Task: estimate the r2SCAN with HSE06 band edges result for Sb on Si's site in beta-Si3N4 (P63/m).
Answer: number of unpaired electrons per defect of charge +1 0.00, number of unpaired electrons per defect of charge -1 0.00, number of unpaired electrons per defect of charge -2 1 and number of unpaired electrons per defect of charge -3 0.00

Task: estimate the r2SCAN with HSE06 band edges result for a native O interstitial in Ca₃MgO₄ (Cmmm) (remark: further charges may be stable).
Answer: number of unpaired electrons per defect of charge +1 1, number of unpaired electrons per defect of charge 0 0.00 and number of unpaired electrons per defect of charge -2 0.00

Task: estimate the r2SCAN+rVV10 with HSE06 band edges result for a native S interstitial in 4H-stannic sulfide (P6₃mc) (remark: further charges may be stable).
Answer: number of unpaired electrons per defect of charge +4 0.00, number of unpaired electrons per defect of charge +3 1, number of unpaired electrons per defect of charge +2 0.00 and number of unpaired electrons per defect of charge 0 0.00

Task: estimate the r2SCAN with HSE06 band edges result for a Sb-on-Te substitution in RhGeTe (Pbca).
Answer: number of unpaired electrons per defect of charge 0 1 and number of unpaired electrons per defect of charge -1 0.00

Q: What does r2SCAN with HSE06 band edges give for a native O interstitial in Cd₅OS₄ (I-4m2)?
A: The number of unpaired electrons per defect of charge +1 is 1, the number of unpaired electrons per defect of charge 0 is 0.00 and the number of unpaired electrons per defect of charge -1 is 1.

Task: estimate the r2SCAN with HSE06 band edges result for a Rh-on-C substitution in 4H-carborundum (site 2a at 0 0 0.19).
Answer: number of unpaired electrons per defect of charge +1 0.00, number of unpaired electrons per defect of charge 0 1 and number of unpaired electrons per defect of charge -1 0.00

Q: What does r2SCAN with HSE06 band edges give for a N-on-Se substitution in lanthanum copper oxyselenide (P4/nmm)?
A: The number of unpaired electrons per defect of charge 0 is 1 and the number of unpaired electrons per defect of charge -1 is 0.00.

Q: What does r2SCAN with HSE06 band edges give for Zr vacancy in ZnZrNb2O8 (P2) (remark: further charges may be stable)?
A: The number of unpaired electrons per defect of charge +2 is 0.00, the number of unpaired electrons per defect of charge 0 is 2 and the number of unpaired electrons per defect of charge -4 is 0.00.

Task: estimate the r2SCAN with HSE06 band edges result for an Al-on-Mg substitution in sellaite (magnesium difluoride) (remark: further charges may be stable).
Answer: number of unpaired electrons per defect of charge +1 0.00 and number of unpaired electrons per defect of charge 0 1

Task: estimate the r2SCAN with HSE06 band edges result for Li vacancy in Li5TaO5 (C2/m) (site 2a at 0 0 0).
Answer: number of unpaired electrons per defect of charge +2 1, number of unpaired electrons per defect of charge +1 0.00, number of unpaired electrons per defect of charge 0 1 and number of unpaired electrons per defect of charge -1 0.00

Task: estimate the r2SCAN+rVV10 with HSE06 band edges result for P vacancy in Rb2Zn2AsP (P-6m2) (remark: further charges may be stable).
Answer: number of unpaired electrons per defect of charge +1 0.00 and number of unpaired electrons per defect of charge 0 1

Task: estimate the r2SCAN with HSE06 band edges result for a Zn vacancy in zinc selenite (Pnma).
Answer: number of unpaired electrons per defect of charge +2 2, number of unpaired electrons per defect of charge -1 1 and number of unpaired electrons per defect of charge -2 0.00